Calculated properties

Ba3Cu3Ge20 (Pm-3n) | r2SCAN | calculated band gap: 0.00 eV
NbRu8 (I4/mmm) | PET-OMat-S (machine-learned potential) | lowest optical phonon at the zone centre (negative if imaginary): 115.2 cm⁻¹